DFT results

cubic Mo₂AuSe₄ (Fd3̄m) was studied in r²SCAN+SOC (remark: not the ground state), where its density of electronic states g(E) within roughly 0.4 eV on either side of the Fermi level equals 0.417 states/eV per atom, its largest local magnetic moment (spin contribution) equals 2.330 μB and its maximum absolute local orbital moment equals 0.042 μB.
Within r²SCAN, tetragonal KHg₄BiAs₂ (P4mm) is found to have a density of electronic states g(E) within roughly 0.4 eV on either side of the Fermi level of 0.330 states/eV per atom.
Within HSE06, Mn2Pd3Ag4Au2 (C2/m) (no spin) (remark: doubtful: it relaxed to a cell whose proportions differ from the given one's by over 8%) is found to have a density of electronic states g(E) within roughly 0.4 eV on either side of the Fermi level of 0.297 states/eV per atom and an energy relative to the FM-initialized state of 4512 meV per Mn atom.
Within r²SCAN, cubic Hf₆In₂N (Fm3̄m) is found to have a density of electronic states g(E) within roughly 0.4 eV on either side of the Fermi level of 0.748 states/eV per atom, a G_VRH of 45.08 GPa, a VRH-averaged elastic modulus E of 121.9 GPa, an elastic stiffness coefficient c11 of 166.5 GPa, an elastic stiffness coefficient c12 of 122.5 GPa and an elastic stiffness coefficient c44 of 72.54 GPa.